| formula | symmetry | functional | result |
|---|---|---|---|
| Au2Ni3AgIn2 | C222 | SevenNet-0 (machine-learned potential) | cell volume (Z = 2) 256.1 Å³ |
| Al2Se5 | Cc | HSE06+D3 | cell volume (28 atoms) 724.6 Å³ |
| C4H6N2S2Pb | Pmmn | HSE06+D3 | cell volume (30 atoms) 437.1 Å³ |
| Ga6Zr2C | Fm-3m | PBEsol | cell volume (Z = 4) 576.3 Å³ |
| TiMn3P4O16 | Pm | PBE+U | cell volume 300.0 Å³; number of atoms in the cell 24 |
| K2HgCdF6 | P21/c | r²SCAN+rVV10 | cell volume (20 atoms) 327.8 Å³ |
| NaTl-type LiCd | Fd-3m | LDA | cell volume 267.9 Å³; number of atoms in the cell 16; volume per atom 16.74 Å³ |
| B2 ScCu | Pm-3m | LAK | cell volume (Z = 1) 35.36 Å³ |
| Hf2N2O | I4/mmm | OFR2 | cell volume (Z = 2) 170.5 Å³ |
| Au2PtLa | C2/c | PBEsol | cell volume (Z = 4) 337.4 Å³ |
| GaPd2Sb | P21/c | r²SCAN | cell volume (16 atoms) 286.4 Å³ |
| MgZnSi2N4 | P21 | PBEsol | cell volume 167.4 Å³; number of atoms in the cell 16 |
| Ti | Ibam | PBEsol | cell volume 200.7 Å³; number of atoms in the cell 12 |
| Heusler Co2FeSn | Fm-3m | r²SCAN | cell volume 211.8 Å³; number of formula units Z 4 |
| MgZn2CdTeSSe2 | Pm | HSE06 | cell volume 207.7 Å³; number of formula units Z 1 |
| AlZnCuTi | F-43m | SevenNet-l3i5 (machine-learned potential) | cell volume (16 atoms) 229.7 Å³; volume per atom 14.36 Å³ |